| crystal | symmetry | theory | remark | result |
|---|---|---|---|---|
| YMg3Zr4 | P4mm | DFT (r2SCAN) | - | cell volume 192.9 Å³; number of atoms in the cell 8 |
| C6H16Br2GeP2 | C2/c | r2SCAN+rVV10 | - | unit cell volume (Z = 4) 1200 Å³ |
| NbVC2 | P-6m2 | DFT (r2SCAN) | - | unit cell volume (4 atoms) 47.77 Å³ |
| CuPt2Ni2 | Immm | DFT (r2SCAN) | - | conventional cell volume (10 atoms) 128.0 Å³; volume per atom 12.80 Å³ |
| NiPt4Ge5 | P3m1 | DFT (PBE) | - | cell volume V (Z = 1) 176.4 Å³ |
| ZnPb3SeTe3 | Amm2 | GFN1-xTB (tight binding) | doubtful: it relaxed to a cell whose proportions differ from the given one's by over 8% | unit cell volume 459.0 Å³; number of formula units Z 2 |
| Cu3Pd2Co2 | Imm2 | MACE-MPA-0 (machine-learned potential) | - | unit cell volume 179.8 Å³; number of formula units Z 2; volume per atom 12.84 Å³ |
| Ge3N4 | I-43d | DFT-LDA | - | volume of the conventional unit cell 312.8 Å³; number of atoms in the cell 28 |
| Al6Mn3V2Nb | Imm2 | DFT (PBEsol) | - | unit cell volume 313.3 Å³; number of atoms in the cell 24 |
| Cu3CdY2 | P4mm | DFT (r2SCAN) | - | unit cell volume 114.2 Å³; number of formula units Z 1; volume per atom 19.03 Å³ |
| HfTiGe | I4/mmm | DFT (r2SCAN) | - | unit cell volume (12 atoms) 213.0 Å³ |
| HfZnN2 | R-3m | DFT (r2SCAN) | - | unit cell volume (hexagonal axes, Z = 3) 164.6 Å³; volume per atom 13.72 Å³ |
| RuTlCs2F6 | Fm-3m | r2SCAN+D3(BJ)-ATM | - | volume of the unit cell 790.3 Å³; number of formula units Z 4; volume per atom 19.76 Å³ |
| PbGeS3 | Cmce | DFT (r2SCAN) | - | unit-cell volume (40 atoms) 1092 Å³; volume per atom 27.29 Å³ |
| In2BP3 | P3m1 | DFT (PBEsol) | - | volume of the unit cell (Z = 2) 247.1 Å³ |
| Ni6ZrGe6 | P6/mmm | DFT (r2SCAN) | - | cell volume 172.7 Å³; number of formula units Z 1; volume per atom 13.28 Å³ |
| B20 RuSi | - | DFT-LDA | - | volume of the conventional unit cell 101.4 Å³; number of atoms in the cell 8 |
| Al4InNP4 | R3m | DFT (r2SCAN) | - | cell volume (hexagonal axes) 578.9 Å³; number of formula units Z 3 |
| In2TeSe | P-3m1 | BEEF-vdW | - | unit-cell volume 292.3 Å³; number of formula units Z 2 |
| Cd2AsBr | P3m1 | PBEsol+D3(BJ) | - | cell volume V (Z = 1) 117.0 Å³ |
| hexagonal close-packed Na | - | PBEsol+D3(BJ) | - | unit cell volume (2 atoms) 66.23 Å³ |
| La2Au3Ge5 | Ibam | DFT (r2SCAN) | - | cell volume V 850.4 Å³; number of formula units Z 4 |
| In5As2Sb3 | R3m | r2SCAN+D4 | - | unit cell volume (hexagonal axes) 964.4 Å³; number of formula units Z 3 |
| Au3Rh3Mn2 | P-4m2 | DFT (PBEsol) | - | cell volume 117.5 Å³; number of atoms in the cell 8 |
| Ga2MgGeN4 | I-42m | DFT (PBEsol) | - | cell volume V 184.9 Å³; number of atoms in the cell 16 |
| Ga3InSe2S2 | P3m1 | PBE+D4 | - | unit-cell volume (8 atoms) 191.5 Å³ |
| SiTe2Se2 | P1 | r2SCAN+rVV10 | - | unit cell volume 150.3 Å³; number of atoms in the cell 5 |
| Ag6TiLa | Pmm2 | DFT (r2SCAN) | - | volume of the conventional unit cell (64 atoms) 1276 Å³; volume per atom 19.93 Å³ |
| CaBa2Li2CsF9 | P63/mmc | DFT (r2SCAN) | - | conventional cell volume 438.9 Å³; number of atoms in the cell 30 |
| InBP2 | R3m | PET-OMAD-S (machine-learned potential) | - | cell volume V (hexagonal axes, Z = 3) 213.0 Å³; volume per atom 17.75 Å³ |
| AlGaCuTa | Pmmm | DFT-LDA | - | unit cell volume 56.50 Å³; number of atoms in the cell 4 |
| cubic Tl2O3 | - | vdW-DF3-opt2 | - | cell volume V 1217 Å³; number of atoms in the cell 80 |